DFT results

In the lab, TbO2 (Fm-3m) shows a formation enthalpy of -972 kJ/mol (fluorite).
Task: estimate the r2SCAN+rVV10 result for fluorite-type terbium dioxide (4f electrons treated as valence).
Answer: heat of formation -3.5 eV/atom

Q: What does r2SCAN+rVV10 give for Nb$_{3}$Si$_{2}$(110) on a Bi$_{2}$O$_{2}$Te(103) substrate?
A: The minimum interfacial distance is 1.67 Å and the interfacial dipole is 0.556 eV.

Q: What does DFT-r2SCAN give for Y$_{2}$Ru$_{5}$AlSi$_{2}$ in P4/mbm?
A: The per-atom electron population of the occupied Y(4d) states is 2.0, the barycentre of the filled part of the Y 4d band referenced to the Fermi energy is -2.40 eV, the per-atom electron population of the occupied Ru(4d) states is 7.5, the barycentre of the filled part of the Ru 4d band referenced to the Fermi energy is -2.07 eV, the per-atom electron population of the occupied Al(3p) states is 2.1 and the barycentre of the filled part of the Al 3p band referenced to the Fermi energy is -2.64 eV.

Task: estimate the r2SCAN+rVV10 result for C7H9CuMo3N5O10 in P21/m.
Answer: net spin moment 0.0 μB/atom

Q: What does DFT-r2SCAN give for a (001)-oriented Ag$_{2}$Ni$_{2}$AsO$_{6}$ surface in C2/m (terminated by half a plane of Ag over 3 O)?
A: The Δz of surface Ag (positive away from the slab center) is -0.46 Å.

Task: estimate the DFT-r2SCAN result for Sr$_{3}$RhO$_{5}$ in Pcca (remark: the magnetic order is undecided).
Answer: maximum magnetic moment on an individual atom 0.51 Bohr magnetons, magnetisation μ$_{0M}$ 0.09 T, absolute spin polarisation at the Fermi level 100 % and energy gain of the FM state over the most stable alternative spin configuration 0.0 meV per magnetic atom

Q: What does DFT-r2SCAN give for Sc2ZrNiCu2Ga3 in Amm2?
A: The λ at the reflectance dip is 400 nm and the reflectance at the dip is 46 %.

Task: estimate the DFT-r2SCAN result for InWO$_{4}$Cl in C2/m.
Answer: average electron effective mass 2.80 m₀

Task: estimate the DFT-PBEsol result for L10 PtZn.
Answer: net spin moment 0.0 μB/atom

Q: What does DFT-r2SCAN give for LaFe6Pt2TlSb24 in R-3 (temperature: 300)?
A: The phonon thermal conductivity κ$_{ph}$ in the direction where it is highest, from the Boltzmann equation with r2SCAN at room temperature is 2.39 W/(m·K), the mean κ$_{lat}$ at room temperature with no phonon–isotope scattering (r2SCAN phonon BTE) is 2.31 W/(m·K), the Γ$_{4ph}$/Γ$_{total}$ of heat-carrying phonons at room temperature (r2SCAN, BTE) is 13.2 %, the mean free path above which phonons carry half of the heat at room temperature (Boltzmann transport, r²SCAN) is 42.0 nm, the r2SCAN phonon thermal conductivity in the a direction at room temperature from Boltzmann transport theory is 2.39 W/(m·K) and the BTE-calculated b-direction phonon thermal conductivity κ$_{ph}$ at room temperature in r2SCAN is 2.39 W/(m·K).

Q: What does BEEF-vdW give for the point defect Ag$_{Cu}$ in V$_{2}$CuAl in P4/mmm (1 out of 8)?
A: The substitution energy is 0.9 eV.

Task: estimate the r2SCAN+U result for K$_{2}$BaPuF$_{8}$ in I$\bar{4}$m2.
Answer: per-atom electron population of the occupied K(3p) states 6.0, VBM-referenced center of mass of the occupied K 3p partial DOS -10.27 eV, per-atom electron population of the occupied Ba(5p) states 5.9, VBM-referenced center of mass of the occupied Ba 5p partial DOS -9.49 eV, per-atom electron population of the occupied Pu(6d) states 1.1 and VBM-referenced center of mass of the occupied Pu 6d partial DOS -3.31 eV

Task: estimate the r2SCAN+rVV10 result for a (110)-oriented ordered GaSb$_{0.75}$As$_{0.25}$ surface in I$\bar{4}$2m (terminated by Ga$_{2}$SbAs over Ga, from the bulk band edges).
Answer: E$_{vac}$ − E$_{CBM}$ 4.2 eV

Task: estimate the DFT-r2SCAN result for Cr2SbS2 in P21/m.
Answer: shortest Cr–S distance 2.32 Å and shortest Cr–Sb distance 2.74 Å

Task: estimate the DFT-HSE06 result for the point defect V$_{Au}$ in AuCl (gold(I) chloride) in I4$_{1}$/amd (remark: further charges may be stable).
Answer: ε(-/0) − E$_{v}$ 0.19 eV and E$_{c}$ − ε(-/0) 1.96 eV

Q: What does r2SCAN+U give for Tl$_{2}$CeNpO$_{6}$ in Fm$\bar{3}$m?
A: The shortest Np–O distance is 2.07 Å, the shortest Ce–O distance is 2.26 Å and the shortest Tl–O distance is 3.07 Å.

Q: What does r2SCAN+rVV10 give for Na$_{2}$Mg$_{7}$Sn$_{2}$As$_{8}$ in P$\bar{4}$m2?
A: The heat of formation is -0.6 eV/atom.

Task: estimate the r2SCAN+rVV10 result for amorphous In19Sn11Se70 (remark: a learned potential made the glass; this method failed its lab check; its conductivities tend to be low).
Answer: AF thermal conductivity at room temperature 0.175 W/(m·K) and 300 K thermal diffusivity 0.127 mm²/s

Task: estimate the r2SCAN with spin–orbit coupling result for p-type carriers in SrBi$_{2}$O$_{6}$ in P6$_{3}$/mcm.
Answer: peak τ-scaled power factor σS²/τ at room temperature 13 ×10¹⁰ W/(m K² s) and peak τ-scaled power factor σS²/τ at 900 K 34 ×10¹⁰ W/(m K² s)

Task: estimate the DFT (LDA) result for TiCoSi in P4/nmm (under 15 GPa).
Answer: near-Fermi-level density of states (DOS, window half-width ≈ 0.2 eV) 0.796 states/eV per atom

Q: What does r2SCAN+rVV10 with HSE06 band edges give for the point defect V$_{Zn}$ in La$_{3}$ZnGaSe$_{7}$ in P6$_{3}$ (under the most favorable growth conditions for the defect)?
A: The formation energy ΔE$_{f}$ with the Fermi level at the center of the bandgap is -0.25 eV.

In experiments on Cu on CdSe, the Schottky barrier for electrons is 0.33 eV (300 K, n-type, highest reported value).
Task: estimate the r2SCAN+rVV10 with HSE06 band edges result for Cu(111)/cubic CdSe(110), lattice match 2 (remark: this method failed a lab check: a barrier's change between two metals on one substrate).
Answer: φ$_{Bn}$ -0.117 eV and φ$_{Bp}$ 1.51 eV

Task: estimate the DFT-r2SCAN result for CoTi$_{3}$Cu$_{4}$ in P4mm (lattice fixed to that of CoNi$_{3}$Cu$_{4}$).
Answer: spectral reflectance at 589 nm 61.64 %, 589 nm refractive index 3.068 and 193 nm refractive index 1.201

Q: What does DFT-r2SCAN give for LaCu$_{3}$In$_{2}$ in Cmmm?
A: The R at λ = 450 nm is 50 %, the R at λ = 550 nm is 57 %, the R at λ = 633 nm is 63 % and the R at λ = 650 nm is 64 %.